First-principles data

Task: estimate the r²SCAN+rVV10 result for amorphous silicon aluminum magnesium boron oxynitride (Si0.61Al0.15Mg0.13B0.11O0.781N0.639) (remark: a learned potential made the glass).
Answer: harmonic heat capacity (500 K) 1.01 J/(g K) and harmonic heat capacity (600 K) 1.07 J/(g K)

Q: What does r²SCAN+rVV10 give for amorphous Si29Ge23S24Se24 (remark: a learned potential made the glass)?
A: The harmonic heat capacity (100 K) is 0.250 J/(g K), the harmonic heat capacity (150 K) is 0.325 J/(g K), the harmonic heat capacity (200 K) is 0.373 J/(g K), the harmonic heat capacity (250 K) is 0.404 J/(g K), the harmonic heat capacity (300 K) is 0.424 J/(g K) and the harmonic heat capacity (400 K) is 0.448 J/(g K).

Task: estimate the r²SCAN+rVV10 result for amorphous Se0.49Ge0.28S0.23 (remark: a learned potential made the glass).
Answer: harmonic heat capacity (100 K) 0.229 J/(g K), harmonic heat capacity (150 K) 0.285 J/(g K), harmonic heat capacity (200 K) 0.317 J/(g K), harmonic heat capacity (250 K) 0.335 J/(g K), harmonic heat capacity (300 K) 0.346 J/(g K) and harmonic heat capacity (400 K) 0.358 J/(g K)

Q: What does r²SCAN+rVV10 give for amorphous Ge24As10Te58Se8 (remark: a learned potential made the glass)?
A: The harmonic heat capacity (100 K) is 0.183 J/(g K), the harmonic heat capacity (150 K) is 0.208 J/(g K), the harmonic heat capacity (200 K) is 0.220 J/(g K), the harmonic heat capacity (250 K) is 0.226 J/(g K), the harmonic heat capacity (300 K) is 0.229 J/(g K) and the harmonic heat capacity (400 K) is 0.232 J/(g K).

Q: What does r²SCAN+rVV10 give for amorphous S0.83Te0.09Ge0.08 (remark: a learned potential made the glass)?
A: The harmonic heat capacity (500 K) is 0.542 J/(g K) and the harmonic heat capacity (600 K) is 0.550 J/(g K).